DFT results

r²SCAN+rVV10 predicts that Bi2Cs3NpSe6 (C2/m) has an E_hull of 0.0 meV/atom, a cohesion energy of 3.60 eV atom⁻¹, a density of 6.27 g/cm^3 and an energy of formation including the spin-orbit interaction of -1.150 eV atom⁻¹.

r2SCAN gives AuLa4Rh3 (Pmm2) an unscreened free-electron (Drude) plasma energy of 3.77 eV, a smallest principal value of unscreened ħω_p of 3.32 eV, an energy of the lowest-lying plasmon of 11.03 eV, a solar absorptance of an opaque sample of 43 %, a visible light transmittance of a 10 nm film of 21 % and a width of the hyperbolic region of 0.00 eV.

r2SCAN predicts that AgOSc2Zr (P4/mmm) has a σ_abs/V for a small spherical nanoparticle in water at λ = 400–700 nm of 20 μm²/μm³ and a σ_abs/V for a small spherical nanoparticle in water at λ = 700–1350 nm of 5.6 μm²/μm³.

r2SCAN gives Al9Sc2Ta (P4/mmm) a total DOS at the Fermi energy calculated with SOC of 0.38 per eV per atom and an atomisation energy per atom including spin-orbit effects of 4.37 eV atom⁻¹.